Calculated properties

Task: estimate the DFT (r2SCAN) result for Cu2InGaSe2Te2 in C2 (+3% biaxial strain in the (001) plane).
Answer: lowest optical-branch frequency at the BZ center (negative for an imaginary mode) 51.52 cm-1

Task: estimate the r2SCAN+D3(BJ) result for CdI2-type silicon disulfide in P-3m1 (biaxially strained by +3% in the (0001) plane, cell otherwise fixed).
Answer: lowest optical-branch frequency at the BZ center (negative for an imaginary mode) 236.0 cm-1

Task: estimate the HISS result for Ca2F2Na2SeTe in P4mm.
Answer: lowest optical-branch frequency at the BZ center (negative for an imaginary mode) 53.46 cm-1

Task: estimate the DFT (r2SCAN) result for barium aluminate in P6_322 (ε_[1-100] = +1.5%, uniaxial).
Answer: lowest optical-branch frequency at the BZ center (negative for an imaginary mode) 50.30 cm-1